DFT results

[revPBE0+SOC] Lu2BiSbO8 (space group C2): unit cell volume (24 atoms) = 300.9 Å³
[LDA] Co-Au-Al compound CoAuAl3 (space group P3m1): cell volume = 73.60 Å³, number of atoms in the cell = 5